Simulation summary

Within r2SCAN, tetragonal LaPdGe2Si (I4mm) (ε_biax = +2% in the (100) plane, all other strains zero) is found to have a N(E) within ~0.2 eV of EF of 0.242 states/eV per atom and a mean in-plane stress σ∥ (positive = tensile) of 3.939 GPa.

monoclinic CrRu2Ir6 (C2/m) (biaxially strained by +1.6% in the (001) plane) was studied in r2SCAN+rVV10, where its N(E) within ~0.2 eV of EF equals 0.892 states/eV per atom.

orthorhombic CuAl7 (Fmmm) (cell parameters taken from AgAl7) was studied in HSE06, where its N(E) within ~0.2 eV of EF equals 0.310 states/eV per atom.

Within r2SCAN+D3(BJ), trigonal InSbTe3 (P3m1) is found to have a N(E) within ~0.2 eV of EF of 0.082 states/eV per atom.

tetragonal Mn5InAl4 (P4/mmm) was studied in PBEsol, where its N(E) within ~0.2 eV of EF equals 0.512 states/eV per atom, its spin polarization near the Fermi level equals -35.72 % and its maximum local spin moment equals 2.413 μB.

Within r2SCAN, infinite-layer SrCuO2 (P4/mmm) (ε_biax = -3.6% in the (100) plane, all other strains zero) is found to have a N(E) within ~0.2 eV of EF of 0.167 states/eV per atom, a mean magnitude of the group velocity on the Fermi surface of 7.047 10⁵ m/s, a strain energy of 32.84 meV/atom and a mean in-plane stress σ∥ (positive = tensile) of -12.26 GPa.

MnRh (Pm-3m) was studied in PBEsol+SOC, where its N(E) within ~0.2 eV of EF equals 0.794 states/eV per atom, its maximum local spin moment equals 3.442 μB and its maximum magnitude of the site-projected orbital moment equals 0.025 μB. Measurements on MnRh (tetragonal CuAu (L1_0) type, P4/mmm) find an ordered moment of 2.3 μB (for Mn, 77 K, neutron diffraction).

tetragonal CrNi6Ge (P4/mmm) was studied in PBEsol, where its N(E) within ~0.2 eV of EF equals 0.931 states/eV per atom, its spin polarization near the Fermi level equals 58.04 % and its maximum local spin moment equals 1.711 μB.